Calculated properties

Task: estimate the r²SCAN result for tetragonal CeCu2NpO2Se2 (space group P4mm).
Answer: net magnetization 0.38 μB/atom

Task: estimate the HSE result for orthorhombic sodium copper tin germanide (Na3CuSn2Ge2) (space group Pmmn).
Answer: net magnetization 0.00 μB/atom

Q: What does PBE0 give for tetragonal Tb2O2Te (space group I4/mmm)?
A: The net magnetization is 2.40 μB/atom.

Q: What does HSE give for La2Bi3Ga3O12 (space group P63)?
A: The net magnetization is 0.00 μB/atom.

Task: estimate the r²SCAN result for monoclinic Nb4V2Si3C3 (space group C2/c).
Answer: net magnetization 0.00 μB/atom

Q: What does r2SCAN+rVV10 give for monoclinic aluminum zirconium molybdenum sulfide (AlZrMoS5) (space group Cm)?
A: The net magnetization is 0.00 μB/atom.

Task: estimate the HSE result for VInSbF6 (space group P3) (spins up-up-down).
Answer: net magnetization 0.11 μB/atom

Q: What does GGA-PBEsol give for MnFe3 (space group P63/mmc) (remark: doubtful)?
A: The net magnetization is 0.11 μB/atom.